DFT-PBEsol run on AlCo6Fe5 (space group No. 71) finished: mean current spin polarization ⟨P⟩ (e-ph scattering only) = 93 %, maximum spin polarization of the phonon-limited current over all directions = 95 %, magnitude of the mean phonon-limited current spin polarization = 93 %, phonon-limited electrical resistivity at 300 K in the lowest-resistivity direction = 3.27 μΩ·cm